AlTiO3 (space group Pnma), -1.5% uniaxial strain along [010] by GGA-PBEsol => density of states N(E) averaged over approximately EF ± 0.4 eV 0.438 states/eV per atom, spin polarization around the Fermi energy 96.36 %, maximum local spin moment 0.907 μB, strain energy 1.097 meV atom⁻¹, longitudinal stress in uniaxial tension (+) or compression (−) -2.383 GPa
CaLaPt2Ni6B2 (space group P6/mmm), -1% biaxial strain in the (0001) plane by r2SCAN meta-GGA => density of states N(E) averaged over approximately EF ± 0.4 eV 0.408 states/eV per atom, strain energy 2.742 meV atom⁻¹, average of the two in-plane principal stresses (tension taken as positive) -3.299 GPa
Ru2SrP2 (space group I4/mmm) by HSE06 hybrid DFT => density of states N(E) averaged over approximately EF ± 0.4 eV 0.249 states/eV per atom
GaAl3Pt4Ge4 (space group P-43m) by AM05 (remark: doubtful) => density of states N(E) averaged over approximately EF ± 0.4 eV 0.357 states/eV per atom
Ag5AuZn4 (space group C2) by r2SCAN meta-GGA => density of states N(E) averaged over approximately EF ± 0.4 eV 0.251 states/eV per atom, largest normal-mode wavenumber at the simulation cell's Brillouin-zone center 182.3 cm^-1, formation energy referenced to the Immm phases of Au3Zn2 and Ag3Zn2 -9.529 meV atom⁻¹
Ga4Mg6Ba (space group P-6m2) by HSE12s => density of states N(E) averaged over approximately EF ± 0.4 eV 0.279 states/eV per atom
Ta2Nb2S7Te (space group Pm), on the lattice of Nb2Re2S7Te by rVV10 => density of states N(E) averaged over approximately EF ± 0.4 eV 0.661 states/eV per atom, polycrystalline shear modulus in the Voigt-Reuss-Hill approximation 23.09 GPa, VRH-averaged elastic modulus E 61.64 GPa, Poisson's ratio νH in the Hill approximation 0.335
ZnAu (space group P2_13) by r2SCAN+D4 => density of states N(E) averaged over approximately EF ± 0.4 eV 0.231 states/eV per atom
Cu3AsTe4 (space group Pmn2_1), -0.75% biaxial strain in the (001) plane by PBEsol+D3 => density of states N(E) averaged over approximately EF ± 0.4 eV 0.476 states/eV per atom
Cu2CrSiSe4 (space group Pmn21), +1.2% biaxial strain in the (100) plane by r2SCAN meta-GGA => density of states N(E) averaged over approximately EF ± 0.4 eV 0.308 states/eV per atom, spin polarization around the Fermi energy 96.04 %, maximum local spin moment 3.851 μB, strain energy 1.826 meV atom⁻¹, average of the two in-plane principal stresses (tension taken as positive) 1.038 GPa
molybdenum mononitride (MoN) (space group P6_3/mmc), neutral V_{Mo} (site 1 of 2), 32-atom cell by MS2 => density of states N(E) averaged over approximately EF ± 0.4 eV 0.355 states/eV per atom
Mg6SrGe2 (space group P4/mmm), Si_{Ge}, 1 in 8 by r2SCAN+SOC => density of states N(E) averaged over approximately EF ± 0.4 eV 0.307 states/eV per atom